HSE06 hybrid DFT predicts that In4P3As (R3m) has a calculated smallest valence-to-conduction band gap at the same k-point of 0.969 eV.
HSE06 hybrid DFT predicts that Al vacancy in BaAl4S7 (Pmn21) (site 4b at 0.25 0.18 0.42) has a transition level (3−/−) above Ev of 2.16 eV and a transition level (3−/−) below Ec of 1.99 eV.
r2SCAN+U predicts that B1 Cu1 Gd1 O5 Ra1 (P4bm, #100) (remark: One compound that might be among its lowest competing phases, Ra2GdCu3O7 (structure by analogy, space group Pmmm, with 13 atoms in its primitive cell), went uncalculated, so the energy above the hull may be too low) has an E_above_hull of 0.0 meV per atom.
r2SCAN+SOC gives holes in Rb4OBr2 (I4/mmm) (remark: The undoped crystal's own electrons and holes change the coefficient by 10 μV/K or more up to 10¹⁹ per cm³ at 900 K, and the second set's often at heavier doping and lower temperature too. Those values hang on the gap, and on giving electrons and holes the same relaxation time. r2SCAN usually makes a gap too narrow. HSE06 gives these bands a gap of 1.70 eV) a (PF/τ)_max (300 K) of 27 ×10¹⁰ W/(m K² s), a (PF/τ)_max (600 K) of 50 ×10¹⁰ W/(m K² s) and a (PF/τ)_max (900 K) of 62 ×10¹⁰ W/(m K² s).
r2SCAN meta-GGA predicts that Mg₂PtSn intermetallic (Cmc2₁, #36) has a stiffness coefficient c11 of 119 GPa, a stiffness coefficient c12 of 71.5 GPa, a stiffness coefficient c13 of 54.3 GPa, a stiffness coefficient c22 of 110 GPa, a stiffness coefficient c23 of 70.9 GPa and a stiffness coefficient c33 of 126 GPa.
r2SCAN+rVV10 predicts that GeO₂(101̄1) [P3₁21] grown on Ca₄Bi₂O(001) [I4/mmm] has a minimum interfacial distance of 2.17 Å and an interface dipole barrier of 1.44 eV.
r2SCAN+SOC predicts that O8 Te2 Tl2 U1 (P2₁/c, #14) has a valence-band spin splitting Δv of 0.00 meV, a valence-band spin-splitting coefficient α of 0.00 eV Å, a conduction band spin-splitting energy of 0.00 meV and a conduction-band spin-splitting coefficient α of 0.00 eV Å.
r2SCAN+rVV10 predicts that C₁₂H₃₆AlCl₃O₆S₆ (R3̄, #148) has an occupation n_3p per Al atom of 0.8, an occupied Al 3p band center relative to the valence band maximum of -6.66 eV, an occupation n_1s per H atom of 0.6, an occupied H 1s band center relative to the valence band maximum of -5.22 eV, an occupation n_2p per C atom of 3.4 and an occupied C 2p band center relative to the valence band maximum of -5.11 eV.
r2SCAN+U predicts that CaCoAs2O7 (P21/c) has an occupation n_2p per O atom of 5.1 and an occupied O 2p band center relative to the valence band maximum of -3.18 eV.
r2SCAN meta-GGA predicts that Nb₃MnRu₄ intermetallic (Pmmm, #47) (remark: metallic, and in good metals electrons carry most of the heat) has a bulk modulus divided by modulus of rigidity of 2.63, a longitudinal sound velocity of 5.92 km/s, a transverse acoustic velocity of 2.97 km/s, a Debye-averaged speed of sound of 3.34 km/s, a Debye temperature of 400 K and an amorphous limit of the lattice thermal conductivity of 1.1 W/m·K.
r2SCAN meta-GGA gives a Ni₃Ge/Ge(111) Schottky junction an interface energy of 0.78 J/m2.
r2SCAN+rVV10 predicts that YZn(111) [Pm3̄m] grown on Bi₂Te₃(0001) [R3̄m] (remark: this method failed a lab check: work of separation) has an interfacial work of separation of 2.20 J/m2.